DFT results

r2SCAN+SOC run on A-type Y₂O₃, mobile holes (h⁺) finished: S at carrier concentration 1e+18 cm⁻³ and T = 600 K = 690 μV/K, S at carrier concentration 1e+19 cm⁻³ and T = 600 K = 493 μV/K, S at carrier concentration 1e+20 cm⁻³ and T = 600 K = 307 μV/K, S at carrier concentration 1e+21 cm⁻³ and T = 600 K = 171 μV/K
r2SCAN run on ZrCu2Zn3 (space group P63/mmc) finished: spectral width of the hyperbolic regime = 0.00 eV, absorptive part ε2 of the interband dielectric function averaged from 800 to 2500 nm = 43
r2SCAN run on orthorhombic titanium bismuth antimonide TiBiSb (space group Fmmm) finished: worst-axis ρ0λ = 56.8 ×10⁻¹⁶ Ω m²
N12 run on tetragonal calcium aluminum silicide CaAlSi (space group P4/nmm) finished: volume per atom = 19.9 Å3/atom
r2SCAN+rVV10 run on Cs2Tm2HfTe6 (space group C2/m) finished: volume per atom = 39.1 Å3/atom
r2SCAN+rVV10 run on SeF (space group P1) finished: Se–F nearest-neighbor distance = 1.72 Å, minimum Se–Se interatomic distance = 2.32 Å
r2SCAN run on La₂Hf₂O₇ pyrochlore, neutral O vacancy, O-rich finished: ΔEf = 6.88 eV
r2SCAN run on orthorhombic niobium iridium boride Nb₂IrB₂ (space group Immm) finished: reflectance at a wavelength of 450 nm = 52 %, reflectance at a wavelength of 550 nm = 55 %, reflectance at a wavelength of 633 nm = 57 %, reflectance at a wavelength of 650 nm = 57 %
r2SCAN run on tetragonal Y₂O₂Te (space group I4/mmm) finished: r2SCAN gap without SOC = 1.44 eV
r2SCAN+rVV10 with HSE06 band edges run on triclinic ScPSe₃S (space group P1̄), Br atom occupying a Se lattice site, site 2i at 0.41 0.26 0.37 finished: unpaired electron count at charge +1 = 0.00, unpaired electron count at charge 0 = 1, unpaired electron count at charge -1 = 0.00
r2SCAN run on BaNiCuSi (space group P-6m2) finished: Ni–Si nearest-neighbor distance = 2.37 Å, Cu–Si nearest-neighbor distance = 2.40 Å, Ba–Ni nearest-neighbor distance = 3.10 Å, Ba–Cu nearest-neighbor distance = 3.16 Å
HSE06 run on monoclinic Bi₃AsSe₃ (space group P2₁/m) finished: calculated direct gap Eg^dir = 0.85 eV